{"formula": "BaRh2Ge4S6", "sg": "Pbca", "case": "temperature: 600 K", "xc": "r2SCAN meta-GGA", "third- to second-order force ratio F3/F2 in percent at classical thermal displacements": 20, "4ph percentage of the scattering rate of heat-carrying modes": 9, "Wigner coherence term as a percentage of total κL": 11}
{"formula": "Mg3(BO3)F3", "sg": "P63/m", "case": "at 600 K", "xc": "r2SCAN meta-GGA", "third- to second-order force ratio F3/F2 in percent at classical thermal displacements": 21, "4ph percentage of the scattering rate of heat-carrying modes": 11, "Wigner coherence term as a percentage of total κL": 13}
{"formula": "KBO2", "sg": "R-3c", "case": "temperature: 300 K", "xc": "r2SCAN meta-GGA", "third- to second-order force ratio F3/F2 in percent at classical thermal displacements": 15}
{"formula": "MgNi2AsO6", "sg": "P1", "case": "temperature: 600 K", "xc": "r2SCAN+U", "third- to second-order force ratio F3/F2 in percent at classical thermal displacements": 19, "4ph percentage of the scattering rate of heat-carrying modes": 6, "Wigner coherence term as a percentage of total κL": 8}
{"formula": "La2OS2", "sg": "Pnma", "case": "temperature: 300 K", "xc": "r2SCAN meta-GGA", "third- to second-order force ratio F3/F2 in percent at classical thermal displacements": 16, "4ph percentage of the scattering rate of heat-carrying modes": 5, "Wigner coherence term as a percentage of total κL": 5}
{"formula": "vacancy-ordered double perovskite Cs2TiCl6", "case": "temperature: 300 K", "xc": "r2SCAN+rVV10", "third- to second-order force ratio F3/F2 in percent at classical thermal displacements": 22, "4ph percentage of the scattering rate of heat-carrying modes": 16, "Wigner coherence term as a percentage of total κL": 12}
{"formula": "GaRuSbO6", "sg": "P42nm", "case": "temperature: 300 K", "xc": "r2SCAN meta-GGA", "third- to second-order force ratio F3/F2 in percent at classical thermal displacements": 12, "4ph percentage of the scattering rate of heat-carrying modes": 3, "Wigner coherence term as a percentage of total κL": 1}
{"formula": "ternesite (Ca5Si2O8(SO4))", "case": "temperature: 300 K", "xc": "r2SCAN meta-GGA", "third- to second-order force ratio F3/F2 in percent at classical thermal displacements": 14}
{"formula": "La6MnGe2S14", "sg": "P3", "case": "temperature: 300 K", "xc": "r2SCAN meta-GGA", "third- to second-order force ratio F3/F2 in percent at classical thermal displacements": 17, "4ph percentage of the scattering rate of heat-carrying modes": 5, "Wigner coherence term as a percentage of total κL": 12}
{"formula": "Ni2GaSbO6", "sg": "R3", "case": "temperature: 300 K", "xc": "r2SCAN+U", "third- to second-order force ratio F3/F2 in percent at classical thermal displacements": 14, "4ph percentage of the scattering rate of heat-carrying modes": 4, "Wigner coherence term as a percentage of total κL": 2}
{"formula": "SrF2", "sg": "P-62m", "case": "temperature: 300 K", "xc": "r2SCAN meta-GGA", "third- to second-order force ratio F3/F2 in percent at classical thermal displacements": 19, "4ph percentage of the scattering rate of heat-carrying modes": 14, "Wigner coherence term as a percentage of total κL": 20}
{"formula": "Mg2TaN3", "sg": "Cmc21", "case": "at 300 K", "xc": "r2SCAN meta-GGA", "third- to second-order force ratio F3/F2 in percent at classical thermal displacements": 14, "4ph percentage of the scattering rate of heat-carrying modes": 2, "Wigner coherence term as a percentage of total κL": 0.00}
{"formula": "MgMnInO4", "sg": "P4122", "case": "temperature: 600 K", "xc": "r2SCAN+U", "third- to second-order force ratio F3/F2 in percent at classical thermal displacements": 23, "4ph percentage of the scattering rate of heat-carrying modes": 6, "Wigner coherence term as a percentage of total κL": 14}
{"formula": "La2Si2O7", "sg": "P1", "case": "at 300 K", "xc": "r2SCAN meta-GGA", "third- to second-order force ratio F3/F2 in percent at classical thermal displacements": 14, "4ph percentage of the scattering rate of heat-carrying modes": 11, "Wigner coherence term as a percentage of total κL": 15}
{"formula": "FeSeS", "sg": "P21/c", "case": "temperature: 300 K", "xc": "r2SCAN meta-GGA", "third- to second-order force ratio F3/F2 in percent at classical thermal displacements": 11, "4ph percentage of the scattering rate of heat-carrying modes": 3, "Wigner coherence term as a percentage of total κL": 1}